Simulation summary

Task: estimate the r2SCAN+rVV10 result for Cs₁₀AlO₅ (space group Pnnm).
Answer: interstitial electron count per f.u. 0.18

Q: What does r2SCAN+rVV10 give for Ba4RhCu (space group P2/m)?
A: The interstitial electron count per f.u. is 0.04.

Task: estimate the DFT-r2SCAN result for Sc₈CuSe₃ (space group Pm).
Answer: interstitial electron count per f.u. 0.23

Q: What does DFT-r2SCAN give for La₁₅Ge₉O (space group P6₃mc)?
A: The interstitial electron count per f.u. is 0.24.

Q: What does DFT-r2SCAN give for CaLa₇Y₄ (space group P-1)?
A: The interstitial electron count per f.u. is 0.04.